Calculated properties

PBEsol with the coupling to phonons run on trigonal BaSi2 (P-3m1) finished: Sommerfeld coefficient = 3.39 mJ/(mol K²)